First-principles data

Within AM05, FrKBr2 [R-3m] is found to have a cell volume V (hexagonal axes, 12 atoms) of 532.1 Å³.

LaCoBeSi₂ [I4̄m2] was studied in r²SCAN, where its cell volume V equals 161.4 Å³ and its number of formula units Z equals 2.

Within PBEsol, TaVAl₆ [Cmmm] is found to have a cell volume V (Z = 6) of 725.0 Å³ and a volume per atom of 15.10 Å³.

Within SevenNet-l3i5 (machine-learned potential), MgHgZn2Te4 [P-4m2] is found to have a cell volume V of 260.7 Å³ and a number of formula units Z of 1.

Within PBE+U, GdFe2Ga2Al8 [Cmcm] is found to have a cell volume V (52 atoms) of 818.5 Å³.

Within rVV10, Te₄O₄SeS₃ [Cm] is found to have a cell volume V of 474.9 Å³, a number of formula units Z of 2 and a volume per atom of 19.79 Å³.

Within PBEsol, Zr₂FeRh [Cmmm] is found to have a cell volume V of 262.6 Å³, a number of atoms in the cell of 16 and a volume per atom of 16.41 Å³.

Within r2SCAN+D3(BJ)-ATM, Ca₆In₂O [Fm3̄m] is found to have a cell volume V of 969.4 Å³ and a number of formula units Z of 4.

Within LDA, Au₂CuSb [P4/mmm] is found to have a cell volume V (4 atoms) of 69.82 Å³.

Ti₅Te₈ [C2/m] was studied in r²SCAN, where its cell volume V equals 683.5 Å³ and its number of atoms in the cell equals 26.

Within r²SCAN, RbPd₂Tl [R3̄m] is found to have a cell volume V (hexagonal axes) of 351.5 Å³, a number of formula units Z of 3 and a volume per atom of 29.29 Å³.

SiC5 [P3m1] was studied in PET-MAD-S 1.6 (machine-learned potential), where its cell volume V equals 42.98 Å³ and its number of formula units Z equals 1.